Computed values

Task: estimate the r2SCAN+rVV10 result for C11H18Cl3N2NbO2 in #2.
Answer: volume of the conventional unit cell (Z = 2) 772.6 Å³ and volume per atom 10.44 Å³